Compound; Space group; Method; Result
GaF3; R-3c; DFT (PBEsol); volume of the conventional unit cell (hexagonal axes, Z = 6) 282.9 Å³
BeMg2SSe2; Imm2; PET-OMat-S (machine-learned potential); "volume of the conventional unit cell 266.8 Å³; number of formula units Z 2"
La2NiGa; R3m; DFT (PBEsol); volume of the conventional unit cell (hexagonal axes, Z = 3) 273.3 Å³
Fe2Al2Si; P-3m1; HSE06 hybrid DFT; volume of the conventional unit cell (5 atoms) 63.39 Å³
MgLaPdSi2; I-4m2; PET-MAD-S 1.6 (machine-learned potential); "volume of the conventional unit cell 194.5 Å³; number of atoms in the cell 10"
OsPt4Ni3; I4/mmm; r2SCAN meta-GGA; "volume of the conventional unit cell (16 atoms) 216.1 Å³; volume per atom 13.51 Å³"
GaAl2B2As5; R3m; PET-MAD-S 1.6 (machine-learned potential); "volume of the conventional unit cell (hexagonal axes) 572.6 Å³; number of atoms in the cell 30; volume per atom 19.09 Å³"
SrCdIn; P63/mmc; r2SCAN meta-GGA; "volume of the conventional unit cell 177.4 Å³; number of atoms in the cell 6; volume per atom 29.57 Å³"
CaAlSi4N7; P6_3mc; r2SCAN meta-GGA; "volume of the conventional unit cell 264.4 Å³; number of formula units Z 2"
Na2TaNbO6; R3; MACE-MPA-0 (machine-learned potential); "volume of the conventional unit cell (hexagonal axes) 372.2 Å³; number of formula units Z 3"
MgZn2O3; I-4m2; PET-MAD-S 1.6 (machine-learned potential); "volume of the conventional unit cell 141.6 Å³; number of formula units Z 2"
Ba3GaO; Pm-3m; TM; volume of the conventional unit cell (5 atoms) 156.4 Å³